Simulation summary

Crystal  Symmetry  Functional  Result
ScNi4Si  Cmmm  DFT-r2SCAN  unit cell volume 150.0 Å³; number of formula units Z 2
Rb2CaSnTe4  I-42m  DFT-HSE06  unit cell volume 628.4 Å³; number of atoms in the cell 16